Calculated properties

Calculations on monoclinic Pt5Rh5Co2 in C2/m with r²SCAN+SOC yield a MCA constant of 0.94 MJ/m³, a magnetocrystalline anisotropy (MCA) of 0.50 meV per magnetic atom, a μ₀H_a of 3.8 T, a dimensionless magnetic hardness (κ) of 1.75, a BH_max limit of 77 kJ/m³ and a spin magnetization of 0.62 T.
Calculations on cubic SnRuCoHf in F-43m with r²SCAN+SOC yield a MCA constant of -0.63 MJ/m³ and a magnetocrystalline anisotropy (MCA) of -0.25 meV per magnetic atom.
With r²SCAN+SOC, we obtain for AcFeO3 in Imma a MCA constant of 0.091 MJ/m³ and a magnetocrystalline anisotropy (MCA) of 0.036 meV per magnetic atom.
Calculations on tetragonal PtFr3O4 in I4/mmm with r²SCAN+SOC yield a MCA constant of 13.3 MJ/m³ and a magnetocrystalline anisotropy (MCA) of 16 meV per magnetic atom.
With r²SCAN+SOC, we obtain for orthorhombic AuCu4Mn in Cmmm a MCA constant of 0.74 MJ/m³ and a magnetocrystalline anisotropy (MCA) of 0.36 meV per magnetic atom.
With r²SCAN+SOC, we obtain for orthorhombic FeLa2C in Immm a MCA constant of 0.17 MJ/m³.
With r²SCAN+SOC, we obtain for orthorhombic FeAt2 in Ibam a MCA constant of 8.04 MJ/m³ and a magnetocrystalline anisotropy (MCA) of 5.7 meV per magnetic atom.
With r²SCAN+SOC, we obtain for trigonal RhFeI6 in P-31m a MCA constant of -2.92 MJ/m³ and a magnetocrystalline anisotropy (MCA) of -5.1 meV per magnetic atom.
Calculations on orthorhombic CrV5 in Cmmm with r²SCAN+SOC yield a MCA constant of 0.056 MJ/m³, a magnetocrystalline anisotropy (MCA) of 0.014 meV per magnetic atom and a spin magnetization of 0.20 T.
With r²SCAN+SOC, we obtain for trigonal RhCaF6 in P312 a MCA constant of -7.61 MJ/m³ and a magnetocrystalline anisotropy (MCA) of -5.4 meV per magnetic atom.
When Ni0.75Pt0.25 (alloy) is measured, the saturation moment per atom is 0.44 μB. Calculations on orthorhombic PtNi3 in Pnma with r²SCAN+SOC yield a MCA constant of 2.26 MJ/m³, a magnetocrystalline anisotropy (MCA) of 0.23 meV per magnetic atom, a μ₀H_a of 8.7 T, a dimensionless magnetic hardness (κ) of 2.59, a BH_max limit of 84 kJ/m³ and a spin magnetization of 0.65 T.
With r²SCAN+SOC, we obtain for rhombohedral NiMn3Zr2 in R-3m a MCA constant of -0.78 MJ/m³, a magnetocrystalline anisotropy (MCA) of -0.12 meV per magnetic atom and a spin magnetization of 0.89 T.
With r²SCAN+SOC, we obtain for tetragonal Al2Rh4MnMg in P4/mmm a MCA constant of 0.27 MJ/m³ and a magnetocrystalline anisotropy (MCA) of 0.19 meV per magnetic atom.
Calculations on Mo2Cr3C2 in C2/m with r²SCAN+SOC yield a MCA constant of 0.097 MJ/m³, a magnetocrystalline anisotropy (MCA) of 0.045 meV per magnetic atom and a spin magnetization of 0.13 T.
With r²SCAN+SOC, we obtain for Ca3CoN3 in Cmcm a MCA constant of 0.30 MJ/m³ and a magnetocrystalline anisotropy (MCA) of 0.20 meV per magnetic atom.
With r²SCAN+SOC, we obtain for β-FePO4 a MCA constant of -0.096 MJ/m³ and a magnetocrystalline anisotropy (MCA) of -0.057 meV per magnetic atom.
Calculations on monoclinic FeRbSeS in C2/m with r²SCAN+SOC yield a MCA constant of 0.63 MJ/m³ and a magnetocrystalline anisotropy (MCA) of 0.43 meV per magnetic atom.
With r²SCAN+SOC, we obtain for rhombohedral Co3S8 in R-3 a MCA constant of 0.033 MJ/m³, a magnetocrystalline anisotropy (MCA) of 0.011 meV per magnetic atom and a spin magnetization of 0.07 T.
Calculations on orthorhombic GaV3N in Cmcm with r²SCAN+SOC yield a MCA constant of 0.073 MJ/m³ and a magnetocrystalline anisotropy (MCA) of 0.0090 meV per magnetic atom.
Calculations on tetragonal Pd9Cr2Sb in P4/mmm with r²SCAN+SOC yield a MCA constant of -0.11 MJ/m³ and a magnetocrystalline anisotropy (MCA) of -0.065 meV per magnetic atom.
With r²SCAN+SOC, we obtain for trigonal Mn2I3Br in P3m1 a MCA constant of -0.29 MJ/m³ and a magnetocrystalline anisotropy (MCA) of -0.17 meV per magnetic atom.
With r²SCAN+SOC, we obtain for hexagonal IrCo3 in P63/mmc a MCA constant of 4.55 MJ/m³, a magnetocrystalline anisotropy (MCA) of 0.45 meV per magnetic atom, a μ₀H_a of 7.1 T, a dimensionless magnetic hardness (κ) of 1.48, a BH_max limit of 521 kJ/m³ and a spin magnetization of 1.62 T.
Calculations on tetragonal NiMnLaGe2 in I-4m2 with r²SCAN+SOC yield a MCA constant of -0.36 MJ/m³ and a spin magnetization of 0.52 T.
With r²SCAN+SOC, we obtain for orthorhombic MnLaBaSe4 in Cmcm a MCA constant of 0.052 MJ/m³, a magnetocrystalline anisotropy (MCA) of 0.061 meV per magnetic atom, a μ₀H_a of 0.53 T, a dimensionless magnetic hardness (κ) of 1.03, a BH_max limit of 12 kJ/m³ and a spin magnetization of 0.25 T.